{"compound": "SrCaTe₂", "space_group": "Pnma", "method": "PBE", "net magnetic moment [μB/atom]": 0.00}
{"compound": "LaTc4Ge2", "space_group": "Cmmm", "method": "r²SCAN", "net magnetic moment [μB/atom]": 0.00}
{"compound": "Fe₂O₃", "space_group": "R3m", "lab value": "Fe2O3 (γ, spinel with vacant octahedral sites, Fd-3m): saturation moment per atom 0.495 μB (per Fe8/3O4 formula unit)", "method": "r2SCAN+U", "net magnetic moment [μB/atom]": 0.00}
{"compound": "Y₂SbAs", "space_group": "P6₃/mmc", "method": "r2SCAN+rVV10", "net magnetic moment [μB/atom]": 0.00}
{"compound": "AgCd₂ScTe₄", "space_group": "R3m", "method": "r²SCAN", "net magnetic moment [μB/atom]": 0.00}
{"compound": "Cs₂MgSnH₆", "space_group": "Fm-3m", "method": "HSE06", "net magnetic moment [μB/atom]": 0.00}
{"compound": "Zn₂SiO₄", "space_group": "Fddd", "method": "r²SCAN", "net magnetic moment [μB/atom]": 0.00}
{"compound": "α-cristobalite SiO₂", "space_group": "P4₁2₁2", "method": "r²SCAN", "net magnetic moment [μB/atom]": 0.00}
{"compound": "LiSr₂MnN₄", "space_group": "Cmc2₁", "method": "r²SCAN", "net magnetic moment [μB/atom]": 0.00}
{"compound": "HfTa₂O₇", "space_group": "C2/c", "method": "PBE", "net magnetic moment [μB/atom]": 0.00}
{"compound": "KBaTiOsO6", "space_group": "P4/nmm", "method": "r2SCAN+U", "net magnetic moment [μB/atom]": 0.00}
{"compound": "PbLaGaS₄", "space_group": "P2₁", "method": "r²SCAN", "net magnetic moment [μB/atom]": 0.00}